First-principles data

crystal  symmetry  functional  remark  TO(Γ) frequency [cm^-1]
Ca₁₂Al₁₄O₃₃  I4̄, No. 82  r2SCAN+D4  the highest polar mode's  939